| Crystal | Symmetry | System | Functional | Refractive index at 589 nm, if that lies below the direct gap | Birefringence at 589 nm, if that lies below the direct gap |
|---|---|---|---|---|---|
| InNbO$_{4}$ (indium niobium oxide) | P2/c | gap: HSE06, wavelength: 589, thickness: 500 | r²SCAN with independent particles and HSE06's gap, at 589 nm | 2.18 | 0.092 |